First-principles data

Task: estimate the SCAN result for B2 AlIr (Pm3̄m).
Answer: unit cell volume 25.98 Å³, number of atoms in the cell 2 and volume per atom 12.99 Å³

Task: estimate the r2SCAN result for Ca2Pb5Sb (P4/mmm).
Answer: unit cell volume (Z = 1) 235.6 Å³ and volume per atom 29.45 Å³

Task: estimate the r2SCAN result for tetragonal CsKAu₂S₄ (P4/m).
Answer: unit cell volume 217.3 Å³ and number of formula units Z 1

Task: estimate the r2SCAN result for orthorhombic La₂RhPdB₂N₂ (C222).
Answer: unit cell volume 683.1 Å³ and number of formula units Z 6

Q: What does PBE give for CeMoC2 (Pnma)?
A: The unit cell volume is 216.6 Å³ and the number of atoms in the cell is 16.

Q: What does HSE06 give for orthorhombic CrNiIrPt (Pmmm) (remark: doubtful)?
A: The unit cell volume is 54.81 Å³ and the number of formula units Z is 1.

Q: What does vdW-DF-cx give for L12 HfRh₃?
A: The unit cell volume is 59.24 Å³, the number of formula units Z is 1 and the volume per atom is 14.81 Å³.

Task: estimate the r2SCAN+rVV10 result for orthorhombic SbSeI (Pnma).
Answer: unit cell volume (12 atoms) 384.0 Å³